DFT results

According to r2SCAN, Ca3NdO4 in Pm-3m has a least plasma energy over polarisations of 4.13 eV, a ratio of the second-greatest to the greatest of the three principal plasma energies of 1, a share of sunlight that a flat surface absorbs of 44 %, a transmittance of daylight through a film 10 nm thick of 95 %, a plasmonic quality −ε1/ε2 at 633 nm of 2.02 and a reflectance at 633 nm of 64 %.